First-principles data

According to HSE12, Nb2GaC MAX phase (space group P63/mmc) has a lowest optical phonon at the zone centre (negative if imaginary) of 85.51 cm⁻¹.

At the rVV10 level, rhombohedral VN2S6 (space group R3, rhombohedral) shows a lowest optical phonon at the zone centre (negative if imaginary) of 104.8 cm⁻¹.

At the GGA-PBEsol level, Nb3Mo5 (space group P4mm) shows a lowest optical phonon at the zone centre (negative if imaginary) of 70.93 cm⁻¹, a resistivity from phonons at 300 K (in the basal plane) of 4.800 μΩ cm, a resistivity from phonons at 300 K (along c) of 7.406 μΩ cm, an electron-phonon coupling constant λ of 0.249 and an electrons' mean free path at 300 K of 16.70 nm.

At the rigid-ion Morse (force field) level, orthorhombic Gd2ZrO5 (space group Cmcm, orthorhombic) shows a lowest optical phonon at the zone centre (negative if imaginary) of 63.16 cm⁻¹.

At the GGA-PBEsol level, Zr4V2C3 (space group P31m) shows a lowest optical phonon at the zone centre (negative if imaginary) of 146.3 cm⁻¹.

According to MACE-MPA-0+D3(BJ) (machine-learned potential), trigonal Hf2ZrS3Se3 (space group P3m1, trigonal) has a lowest optical phonon at the zone centre (negative if imaginary) of 16.97 cm⁻¹.

At the GGA-PBEsol level, tetragonal Ba2YO4 (space group I4/mmm, tetragonal) shows a lowest optical phonon at the zone centre (negative if imaginary) of 28.91 cm⁻¹.

At the r²SCAN level, AlB2-type hafnium diboride (+3% uniaxial strain along [11-20]) shows a lowest optical phonon at the zone centre (negative if imaginary) of 424.8 cm⁻¹.

At the GGA-PBEsol level, orthorhombic In2S2Se (space group Immm, orthorhombic) shows a lowest optical phonon at the zone centre (negative if imaginary) of -41.93 cm⁻¹.

At the r²SCAN level, orthorhombic In2B3As3Sb2 (space group Imm2, orthorhombic) (at 16 GPa) (remark: doubtful: the k-mesh, or the interpolation on it, may be too coarse) shows a lowest optical phonon at the zone centre (negative if imaginary) of -70.06 cm⁻¹.

At the PET-OMAD-S (machine-learned potential) level, orthorhombic Hf3MoSi2 (space group Cmmm, orthorhombic) shows a lowest optical phonon at the zone centre (negative if imaginary) of 100.6 cm⁻¹.

At the GGA-PBEsol level, rhombohedral ordered ZnS0.8Te0.2 (space group R3m, rhombohedral) (at 1.5 GPa) shows a lowest optical phonon at the zone centre (negative if imaginary) of 34.03 cm⁻¹.

According to r²SCAN, tetragonal Al4SbAsBi2 (space group I-4, tetragonal) (on the lattice of Ga4SbAsBi2) has a lowest optical phonon at the zone centre (negative if imaginary) of 57.32 cm⁻¹.

At the r²SCAN level, tetragonal CaAl2Te4 (space group P4/nbm, tetragonal) (+1% biaxial strain in the (001) plane) shows a lowest optical phonon at the zone centre (negative if imaginary) of 40.29 cm⁻¹, a mean electronic relative permittivity of 6.848 and a long-wavelength refractive index (mean over directions) of 2.617.

At the GGA-PBEsol level, hexagonal HfTiAsP (space group P-6m2, hexagonal) shows a lowest optical phonon at the zone centre (negative if imaginary) of 96.57 cm⁻¹, a resistivity from phonons at 300 K (in the basal plane) of 29.24 μΩ cm, a resistivity from phonons at 300 K (along c) of 47.18 μΩ cm, an electron-phonon coupling constant λ of 0.170 and an electrons' mean free path at 300 K of 10.05 nm.

According to MACE-MPA-0 (machine-learned potential), Cs2CN2 (space group C2/m) has a lowest optical phonon at the zone centre (negative if imaginary) of 43.70 cm⁻¹.

According to r²SCAN, Mg3Zn2Se5 (space group I-4m2) has a lowest optical phonon at the zone centre (negative if imaginary) of 50.83 cm⁻¹.

According to r²SCAN, monoclinic ScGaBi2S6 (space group Pm, monoclinic) has a lowest optical phonon at the zone centre (negative if imaginary) of 37.46 cm⁻¹, a mean electronic relative permittivity of 8.396 and a long-wavelength refractive index (mean over directions) of 2.898.

At the r²SCAN level, rhombohedral CdB2PbO6 (space group R-3, rhombohedral) (-1.2% biaxial strain in the (10-10) plane) shows a lowest optical phonon at the zone centre (negative if imaginary) of 115.6 cm⁻¹, a mean electronic relative permittivity of 4.068 and a long-wavelength refractive index (mean over directions) of 2.017.

According to HSE, tetragonal Cs2KMoBrF5 (space group I4mm, tetragonal) (-3% biaxial strain in the (001) plane) has a lowest optical phonon at the zone centre (negative if imaginary) of 54.42 cm⁻¹.

According to r²SCAN, rhombohedral Pb3MgSe2Te2 (space group R3m, rhombohedral) (on the lattice of Pb3CdSe2Te2) has a lowest optical phonon at the zone centre (negative if imaginary) of 34.02 cm⁻¹.

At the PET-MAD-S 1.6 (machine-learned potential) level, rhombohedral Cu3TaS3Te (space group R3m, rhombohedral) shows a lowest optical phonon at the zone centre (negative if imaginary) of 72.85 cm⁻¹.

According to r²SCAN, monoclinic ordered AlP0.5As0.5 (space group C2/m, monoclinic) has a lowest optical phonon at the zone centre (negative if imaginary) of 70.29 cm⁻¹, a mean lattice thermal conductivity at 300 K of 33.85 W/(m K) and a mean lattice thermal conductivity at 300 K with a single isotope of each element of 33.85 W/(m K).

According to r²SCAN, K2MgSiTe4 (space group I-4) has a lowest optical phonon at the zone centre (negative if imaginary) of 33.52 cm⁻¹.